Simulation summary

formula  method  remark  result
SrTiO$_{3}$/Sr$_{0.5}$Pb$_{0.5}$Hf$_{0.75}$Ti$_{0.25}$O$_{3}$, (001) orientation, at the in-plane lattice constant of KTaO$_{3}$  a dielectric-dependent hybrid+SOC  -  VBM of SrTiO$_{3}$ relative to Sr$_{0.5}$Pb$_{0.5}$Hf$_{0.75}$Ti$_{0.25}$O$_{3}$ -0.539 eV; calculated bandgap of SrTiO$_{3}$ 3.371 eV; calculated bandgap of Sr$_{0.5}$Pb$_{0.5}$Hf$_{0.75}$Ti$_{0.25}$O$_{3}$ 3.700 eV
InP/Hg$_{0.0625}$Mg$_{0.9375}$S$_{0.6875}$Te$_{0.3125}$, (110) orientation, at the in-plane lattice constant of InP  HSE06+SOC  -  VBM of InP relative to Hg$_{0.0625}$Mg$_{0.9375}$S$_{0.6875}$Te$_{0.3125}$ 0.603 eV; calculated bandgap of InP 1.38 eV; calculated bandgap of Hg$_{0.0625}$Mg$_{0.9375}$S$_{0.6875}$Te$_{0.3125}$ 2.55 eV
Ga$_{0.5625}$Al$_{0.4375}$N/Ga$_{0.1875}$Al$_{0.8125}$N, (0001) orientation, at the in-plane lattice constant of AlN  HSE06+SOC  this method failed a lab check: barrier for holes  VBM of Ga0.5625Al0.4375N relative to Ga0.1875Al0.8125N 0.393 eV
Ge/Zn$_{0.625}$Hg$_{0.375}$S, (110) orientation, at the in-plane lattice constant of GaAs  HSE06+SOC  -  VBM of Ge relative to Zn0.625Hg0.375S 1.522 eV; calculated bandgap of Ge 0.711 eV; calculated bandgap of Zn0.625Hg0.375S 1.797 eV
Ge/Zn$_{0.125}$Mg$_{0.875}$S$_{0.875}$Se$_{0.125}$, (110) orientation, at the in-plane lattice constant of Ge  HSE06+SOC  -  VBM of Ge relative to Zn$_{0.125}$Mg$_{0.875}$S$_{0.875}$Se$_{0.125}$ 2.935 eV; calculated bandgap of Ge 0.716 eV; calculated bandgap of Zn$_{0.125}$Mg$_{0.875}$S$_{0.875}$Se$_{0.125}$ 4.015 eV
Zn$_{0.875}$Mg$_{0.125}$Se$_{0.6875}$Te$_{0.3125}$/AlSb$_{0.75}$P$_{0.25}$, (110) orientation, at the in-plane lattice constant of InP  HSE06+SOC  -  VBM of Zn0.875Mg0.125Se0.6875Te0.3125 relative to AlSb0.75P0.25 -0.898 eV; calculated bandgap of Zn$_{0.875}$Mg$_{0.125}$Se$_{0.6875}$Te$_{0.3125}$ 1.824 eV; calculated bandgap of AlSb0.75P0.25 1.117 eV
Sr$_{0.5}$Pb$_{0.5}$Hf$_{0.75}$Ge$_{0.25}$O$_{3}$/SrSn$_{0.75}$Zr$_{0.25}$O$_{3}$, (001) orientation, at the in-plane lattice constant of Sr$_{0.5}$Pb$_{0.5}$Hf$_{0.75}$Ge$_{0.25}$O$_{3}$  a dielectric-dependent hybrid+SOC  -  VBM of Sr0.5Pb0.5Hf0.75Ge0.25O3 relative to SrSn0.75Zr0.25O3 1.259 eV; calculated bandgap of Sr$_{0.5}$Pb$_{0.5}$Hf$_{0.75}$Ge$_{0.25}$O$_{3}$ 4.226 eV; calculated bandgap of SrSn0.75Zr0.25O3 5.448 eV
PbSnO$_{3}$/SrSn$_{0.25}$Zr$_{0.75}$O$_{3}$, (001) orientation, at the in-plane lattice constant of PbSnO$_{3}$  a dielectric-dependent hybrid+SOC  -  VBM of PbSnO3 relative to SrSn0.25Zr0.75O3 1.121 eV; calculated bandgap of PbSnO$_{3}$ 3.003 eV; calculated bandgap of SrSn0.25Zr0.75O3 6.299 eV